Q: What does r²SCAN give for Na3Ca2BiO6 (space group #70)?
A: The mean Bader basin volume (Na) is 8.3 Å³, the mean Bader basin volume (Ca) is 11.6 Å³, the mean Bader basin volume (Bi) is 12.9 Å³ and the mean Bader basin volume (O) is 16.5 Å³.